Crystal & Space group & Functional & Remark & Result & experiment \\
\hline
C17H12ClNO & P-1 & r2SCAN+rVV10 & - & energy above the convex hull 215 meV/atom; energy of cohesion 5.33 eV/atom; crystal density 1.47 g/cm³ & - \\
Ta4S9Br8 & I4mm & r2SCAN+rVV10 & - & energy above the convex hull 3 meV/atom; energy of cohesion 4.39 eV/atom; crystal density 4.84 g/cm³; energy of formation including the spin-orbit interaction -0.915 eV/atom & - \\
Cs4SrCa3Br12 & Im-3m & r2SCAN+rVV10 & - & energy above the convex hull 15 meV/atom; energy of cohesion 3.73 eV/atom; crystal density 3.77 g/cm³ & - \\
CoW2Cl10 & Cc & r2SCAN+U+rVV10 & - & energy above the convex hull 18 meV/atom; crystal density 4.09 g/cm³ & - \\
Hg(SeH)Br & Cm & r2SCAN+rVV10 & - & energy above the convex hull 72 meV/atom; energy of cohesion 2.06 eV/atom; crystal density 6.01 g/cm³; energy of formation including the spin-orbit interaction -0.244 eV/atom & - \\
matlockite-type EuBrF & - & r2SCAN & - & energy above the convex hull 0.0 meV/atom; energy of cohesion 4.75 eV/atom; crystal density 6.45 g/cm³ & - \\
Cs3CuCl4 & Pmn21 & r2SCAN+rVV10 & - & energy above the convex hull 104 meV/atom; energy of cohesion 3.29 eV/atom; crystal density 3.10 g/cm³ & - \\
C6H6BrCuNO4 & P21/c & r2SCAN+rVV10 & - & energy above the convex hull 271 meV/atom; energy of cohesion 4.73 eV/atom; crystal density 2.41 g/cm³ & - \\
KSb2F7 & P21/c & r2SCAN+rVV10 & - & energy above the convex hull 0.0 meV/atom; energy of cohesion 3.96 eV/atom; crystal density 4.34 g/cm³; energy of formation including the spin-orbit interaction -2.675 eV/atom & - \\
ZnMn3O(PO4)3 & P21/m & r2SCAN+U & - & energy above the convex hull 61 meV/atom; crystal density 3.67 g/cm³ & - \\
Sr2YCu2CoO7 & Fmmm & r2SCAN+U & - & energy above the convex hull 13 meV/atom; crystal density 5.57 g/cm³ & - \\
Na2CdSi2S6 & Cc & r2SCAN & - & energy above the convex hull 2 meV/atom; energy of cohesion 3.77 eV/atom; crystal density 2.62 g/cm³ & - \\
BaPa2N4 & Fd-3m & r2SCAN & - & energy above the convex hull 0.0 meV/atom; energy of cohesion 6.59 eV/atom; crystal density 8.26 g/cm³; energy of formation including the spin-orbit interaction -1.769 eV/atom & - \\
BaIn2ZrF8 & P2/m & r2SCAN & - & energy above the convex hull 141 meV/atom; energy of cohesion 4.90 eV/atom; crystal density 4.49 g/cm³ & - \\
Cs4Rb3NaBr8 & R-3m & r2SCAN+rVV10 & - & energy above the convex hull 48 meV/atom; energy of cohesion 3.11 eV/atom; crystal density 3.62 g/cm³ & - \\
TaTe2 & R3m & r2SCAN+rVV10 & - & energy above the convex hull 21 meV/atom; energy of cohesion 4.86 eV/atom; crystal density 8.75 g/cm³; energy of formation including the spin-orbit interaction -0.400 eV/atom & TaTe2 (phase not stated): density 9.4 g/cm³ (monoclinic) \\
SiS2 & Pna21 & r2SCAN & - & energy above the convex hull 49 meV/atom; energy of cohesion 4.24 eV/atom; crystal density 2.30 g/cm³ & SiS2 (Ibam): cohesive energy 4.21 eV per atom (heats of formation); SiS2 (orthorhombic, Ibam): density 2.02 g/cm³ \\
SmMn(SeO3)2Cl & P-1 & r2SCAN+U & 4f levels left out & energy above the convex hull 0.0 meV/atom; crystal density 4.71 g/cm³; non-4f contribution to the total magnetic moment 5 μB per formula unit & - \\
Ce2CdN2Te2 & P42/nmc & r2SCAN & - & energy above the convex hull 45 meV/atom; energy of cohesion 4.70 eV/atom; crystal density 6.80 g/cm³; energy of formation including the spin-orbit interaction -1.400 eV/atom & - \\
Tl4Ta2S11 & P-1 & r2SCAN+rVV10 & - & energy above the convex hull 0.0 meV/atom; energy of cohesion 4.19 eV/atom; crystal density 5.88 g/cm³; energy of formation including the spin-orbit interaction -0.629 eV/atom & - \\
C7H5BrClNO2 & P1 & r2SCAN+rVV10 & - & energy above the convex hull 318 meV/atom; energy of cohesion 4.86 eV/atom; crystal density 2.03 g/cm³ & - \\
C13H12F3NO2 & P21 & r2SCAN+rVV10 & - & energy above the convex hull 261 meV/atom; energy of cohesion 4.95 eV/atom; crystal density 1.56 g/cm³ & - \\
Ca2ZnSnO5 & Cmc21 & r2SCAN & - & energy above the convex hull 79 meV/atom; energy of cohesion 4.98 eV/atom; crystal density 5.03 g/cm³; energy of formation including the spin-orbit interaction -2.406 eV/atom & - \\
InGaTe3 & Cc & r2SCAN+rVV10 & - & energy above the convex hull 3 meV/atom; energy of cohesion 3.04 eV/atom; crystal density 5.62 g/cm³; energy of formation including the spin-orbit interaction -0.392 eV/atom & - \\
Na3(SeO4)F & P-43m & r2SCAN & - & energy above the convex hull 38 meV/atom; energy of cohesion 3.78 eV/atom; crystal density 3.07 g/cm³ & - \\
LiSH & Pmc21 & r2SCAN & - & energy above the convex hull 0.0 meV/atom; energy of cohesion 3.16 eV/atom; crystal density 1.41 g/cm³ & LiSH (P42/mmc): density 1.38 g/cm³ \\
Rb2Cd2PoO6 & C2/m & r2SCAN & - & energy above the convex hull 0.0 meV/atom; energy of cohesion 3.36 eV/atom; crystal density 6.06 g/cm³; energy of formation including the spin-orbit interaction -1.215 eV/atom & - \\
Sr2YFeO5 & Cmc21 & r2SCAN+U & - & energy above the convex hull 47 meV/atom; crystal density 5.13 g/cm³ & - \\
(NH4)2VOF4·H2O & P21/c & r2SCAN+U+rVV10 & - & energy above the convex hull 8 meV/atom; crystal density 2.05 g/cm³ & - \\
Fr4NpF10 & I4/m & r2SCAN & - & energy above the convex hull 0.0 meV/atom; crystal density 5.88 g/cm³; energy of formation including the spin-orbit interaction -3.096 eV/atom & - \\
PdPtTeO6 & P-31c & r2SCAN & - & energy above the convex hull 16 meV/atom; energy of cohesion 3.97 eV/atom; crystal density 8.12 g/cm³; energy of formation including the spin-orbit interaction -0.740 eV/atom & - \\
CeCl6F2 & P-1 & r2SCAN+rVV10 & - & energy above the convex hull 75 meV/atom; energy of cohesion 3.33 eV/atom; crystal density 3.02 g/cm³ & - \\